Simulation summary

Q: What does r2SCAN meta-GGA give for BeScAlO4 [Pnma, no. 62]?
A: The unit cell volume (Z = 4) is 260.4 Å³.

Q: What does r²SCAN+rVV10 give for Li2HgSnTe4 [I-42m, no. 121]?
A: The unit-cell volume (Z = 2) is 516.0 Å³ and the volume per atom is 32.25 Å³.

Task: estimate the DFT (PBEsol) result for Cd2P3I [C2/c, no. 15].
Answer: unit cell volume (Z = 4) 559.3 Å³

Task: estimate the vdW-DF-cx result for LiAlSe2 [R3m].
Answer: unit cell volume (hexagonal axes) 280.1 Å³, number of atoms in the cell 12 and volume per atom 23.34 Å³

Q: What does r²SCAN+rVV10 give for ScMnInBi3 [R3m, no. 160]?
A: The unit cell volume (hexagonal axes, Z = 3) is 533.7 Å³.

Q: What does r²SCAN+rVV10 give for BeGeAsP [Cc, no. 9]?
A: The unit cell volume (16 atoms) is 294.9 Å³.

Task: estimate the r²SCAN+SOC result for VGe2 [I4/mmm].
Answer: unit-cell volume 86.85 Å³ and number of atoms in the cell 6

Q: What does PET-OMat-S (machine-learned potential) give for YSc2InN4 [Pmmm, no. 47]?
A: The volume of the conventional unit cell (Z = 1) is 102.0 Å³.

Q: What does r2SCAN meta-GGA give for MgGeTeO6 [P312]?
A: The unit cell volume is 96.90 Å³, the number of formula units Z is 1 and the volume per atom is 10.77 Å³.

Q: What does DFT (PBEsol) give for Li2CdSnSe2Te2 [C2, no. 5]?
A: The cell volume is 455.7 Å³ and the number of atoms in the cell is 16.

Q: What does DFT (PBE) give for SbAlN2 [Pmc21, no. 26]?
A: The cell volume V is 140.5 Å³, the number of formula units Z is 2 and the volume per atom is 17.56 Å³.

Task: estimate the r²SCAN+rVV10 result for Nb3Se2Te4 [P-6m2, no. 187].
Answer: volume of the unit cell 238.0 Å³ and number of formula units Z 1

Q: What does DFT-LDA give for h-ScN [P63/mmc]?
A: The unit cell volume is 51.59 Å³ and the number of atoms in the cell is 4.

Q: What does DFT (PBEsol) give for Y2Ga6As7N [Amm2]?
A: The unit cell volume is 681.8 Å³ and the number of formula units Z is 2.

Q: What does DFT (PBE) give for CSi3 [P3]?
A: The cell volume (Z = 3) is 178.8 Å³.

Q: What does HSE06 hybrid DFT give for CaPdO3 [P63/mmc]?
A: The cell volume V is 126.6 Å³, the number of atoms in the cell is 10 and the volume per atom is 12.66 Å³.

Q: What does r2SCAN meta-GGA give for Ni2N [P4/mmm, no. 123]?
A: The conventional cell volume is 27.99 Å³ and the number of atoms in the cell is 3.

Task: estimate the r²SCAN+rVV10 result for ZnSbO3F [P-1].
Answer: unit cell volume (36 atoms) 400.0 Å³

Q: What does rev-vdW-DF2 give for CdTiAl2 [P4/mmm, no. 123]?
A: The volume of the unit cell (4 atoms) is 67.47 Å³.

Task: estimate the DFT (PBE) result for B2 CoFe.
Answer: cell volume V (Z = 1) 23.16 Å³

Q: What does mBEEF give for Mg2Y3Sn [P-3m1]?
A: The unit cell volume is 160.4 Å³ and the number of formula units Z is 1.

Task: estimate the r2SCAN meta-GGA result for ReFeNi2 [P-1, no. 2].
Answer: unit cell volume 957.6 Å³ and number of formula units Z 20

Q: What does PET-OMat-S (machine-learned potential) give for RhAl [P3m1]?
A: The volume of the unit cell is 115.6 Å³ and the number of formula units Z is 4.

Task: estimate the DFT (PBEsol) result for Pb3MgZnSn3S8 [Cm, no. 8].
Answer: cell volume V (Z = 2) 719.8 Å³

Task: estimate the DFT (PBEsol) result for orthorhombic ZnSb [Pbca, no. 61].
Answer: unit cell volume 380.9 Å³ and number of formula units Z 8

Q: What does PET-MAD-S 1.6 (machine-learned potential) give for HfPo [P63/mmc, no. 194]?
A: The unit cell volume (4 atoms) is 101.0 Å³.

Q: What does r²SCANh give for La2MgTiO6 [P21/c]?
A: The unit-cell volume is 242.8 Å³ and the number of atoms in the cell is 20.

Q: What does r2SCAN meta-GGA give for TiWNi6 [P-6m2]?
A: The unit-cell volume (8 atoms) is 92.00 Å³ and the volume per atom is 11.50 Å³.

Task: estimate the r2SCAN meta-GGA result for ZrNb2Mo [P4/mmm].
Answer: volume of the unit cell (Z = 1) 74.11 Å³ and volume per atom 18.53 Å³

Task: estimate the optB88-vdW result for Sr2AlNbO6 [P4/mmm, no. 123].
Answer: volume of the conventional unit cell (10 atoms) 122.8 Å³

Q: What does DFT (PBEsol) give for PbMgSSe [Pmm2]?
A: The conventional cell volume is 99.72 Å³ and the number of atoms in the cell is 4.

Task: estimate the r2SCAN meta-GGA result for MnPd2Cu5 [Pbam].
Answer: conventional cell volume 204.6 Å³ and number of formula units Z 2